Simulation summary

r2SCAN+rVV10 predicts that TlCu4Se3 in P4/mmm has a conventional cell volume (8 atoms) of 151.5 Å³.

r2SCAN gives ZnInPS in R3m a conventional cell volume (hexagonal axes) of 275.3 Å³ and a number of formula units Z of 3.

r2SCAN+U gives TlCr3O8 in C2/m a conventional cell volume (Z = 2) of 365.3 Å³.

r2SCAN predicts that Am2ClF6 in C2/m has a conventional cell volume (18 atoms) of 273.4 Å³.

SevenNet-l3i5 (machine-learned potential) gives HfMo3N4 in P4/mmm a conventional cell volume (8 atoms) of 84.71 Å³.

r2SCAN gives Eu(HF)(BF4)2F in P21/m a conventional cell volume (Z = 2) of 325.4 Å³.

r2SCAN gives α-Sr2VO4 a conventional cell volume (Z = 2) of 182.8 Å³ and a volume per atom of 13.06 Å³.

HSE06 predicts that Sc2AlSiSe4 in P-3m1 has a conventional cell volume (Z = 2) of 413.1 Å³.

HSE06+D3 predicts that ScSeF in Pmmn has a conventional cell volume of 124.5 Å³, a number of formula units Z of 2 and a volume per atom of 20.75 Å³.

r2SCAN gives Si in Ia-3 a conventional cell volume (16 atoms) of 293.8 Å³ and a volume per atom of 18.36 Å³.

r2SCAN predicts that Ca2MgGaN3 in Cm has a conventional cell volume of 199.9 Å³, a number of formula units Z of 2 and a volume per atom of 14.28 Å³.

r2SCAN+rVV10 gives NdAlGe in I41md a conventional cell volume of 264.5 Å³, a number of formula units Z of 4 and a volume per atom of 22.04 Å³.

r2SCAN+rVV10 predicts that Ba2Ge3Si in Imm2 has a conventional cell volume of 325.7 Å³, a number of atoms in the cell of 12 and a volume per atom of 27.14 Å³.

r2SCAN gives Nb2MnFe3 in R-3m a conventional cell volume (hexagonal axes, Z = 3) of 247.1 Å³.

MACE-MPA-0 (machine-learned potential) predicts that Y3Tl3S3TeSe2 in Cm has a conventional cell volume (Z = 2) of 706.6 Å³ and a volume per atom of 29.44 Å³.

r2SCAN predicts that rutile GeO2 in P42/mnm has a conventional cell volume of 56.08 Å³, a number of formula units Z of 2 and a volume per atom of 9.346 Å³.

PBE predicts that Na2MnCl4 in Fd-3m has a conventional cell volume of 1413 Å³ and a number of formula units Z of 8.

LAK predicts that L10 FePt in P4/mmm has a conventional cell volume of 28.97 Å³, a number of atoms in the cell of 2 and a volume per atom of 14.49 Å³.

r2SCAN+rVV10 gives BaSrSc2Zn6 in R3m a conventional cell volume (hexagonal axes) of 720.9 Å³ and a number of atoms in the cell of 30.

SevenNet-0 (machine-learned potential) gives Ti2GeSiO8 in I-4 a conventional cell volume of 226.8 Å³ and a number of formula units Z of 2.

HSE12 predicts that L10 AuCu in P4/mmm has a conventional cell volume of 29.66 Å³ and a number of formula units Z of 1.

PET-OMAD-S (machine-learned potential) gives Ag3Al in I4/mmm a conventional cell volume (Z = 2) of 129.4 Å³ and a volume per atom of 16.18 Å³.

r2SCAN+rVV10 predicts that BiSbPo in P3m1 has a conventional cell volume of 310.8 Å³ and a number of atoms in the cell of 9.

HSE06 gives Tl3SbAs2Te6 in C2/m a conventional cell volume (Z = 2) of 760.7 Å³ and a volume per atom of 31.70 Å³.

PBE predicts that CaCuP in P63/mmc has a conventional cell volume of 111.8 Å³ and a number of atoms in the cell of 6.

r2SCAN+rVV10 gives Cs2CrI4 in Cmce a conventional cell volume (Z = 4) of 1228 Å³.

r2SCAN predicts that ScBiS2 in C2/c has a conventional cell volume (Z = 4) of 396.0 Å³.

PBEsol predicts that Ba2Ca7Se3Te6 in Cm has a conventional cell volume of 1133 Å³, a number of atoms in the cell of 36 and a volume per atom of 31.47 Å³.

HSE06 predicts that beta-germanium(IV) sulfide in P21/c (remark: it relaxed far from the starting structure) has a conventional cell volume (Z = 16) of 1500 Å³ and a volume per atom of 31.25 Å³.

SG4 gives Sc2RhPd in Fm-3m a conventional cell volume (16 atoms) of 270.0 Å³.

HSE06 gives MgHgO2 in C2/c a conventional cell volume of 209.8 Å³ and a number of atoms in the cell of 16.

PET-OMAD-S+D3(BJ) (machine-learned potential) predicts that GeSiO4 in Cmmm has a conventional cell volume of 102.1 Å³ and a number of formula units Z of 2.